First-principles data

crystal, space group, functional, average Bader volume of Ag [Å³], average Bader volume of Pt [Å³], average Bader volume of Sc [Å³], average Bader volume of O [Å³]
AgO4PtSc, #74, r2SCAN meta-GGA, 20.2, 13.4, 8.6, 12.1